First-principles data

1. C15 V2Ta, Sb at the vanadium position, on 1 of 16 sublattice sites: r2SCAN meta-GGA density of electronic states g(E) within roughly 0.4 eV on either side of the Fermi level 0.882 states/eV per atom
2. Ag2Ga3Al3 (C2/m): r2SCAN meta-GGA width of the photon-energy range with hyperbolic dispersion 0.00 eV, mean imaginary dielectric constant ε₂ due to interband transitions at wavelengths of 800 to 2500 nm 76
3. Sn4Zr3La2 (#14): r2SCAN meta-GGA saturation magnetization 0.081 T, spin polarisation at the Fermi level -4 %
4. AuPdSc2 (#123), neutral Sc-on-Au antisite defect, 32-atom host supercell: DFT (PBEsol) density of electronic states g(E) within roughly 0.4 eV on either side of the Fermi level 0.888 states/eV per atom